Calculated properties

In [Fm-3m] was studied in DFT-LDA, where its unit cell volume equals 99.30 Å³ and its number of atoms in the cell equals 4.